Simulation summary

Compound	Space group	Theory	Result
C5H5N9	P-1	r2SCAN+rVV10	E_above_hull 358 meV/atom; atomisation energy per atom 4.72 eV per atom; calculated density 1.70 g/cc
alpha-Tl2TeO3	-	r2SCAN+rVV10	E_above_hull 0.0 meV/atom; atomisation energy per atom 3.65 eV per atom; calculated density 8.27 g/cc; formation energy per atom including spin-orbit coupling -0.959 eV per atom
K3Mg2F7	I4/mmm	r2SCAN	E_above_hull 0.0 meV/atom; atomisation energy per atom 4.48 eV per atom; calculated density 2.99 g/cc
Ba8BiSb3At4	R-3m	r2SCAN+rVV10	E_above_hull 0.0 meV/atom; calculated density 5.57 g/cc; formation energy per atom including spin-orbit coupling -1.498 eV per atom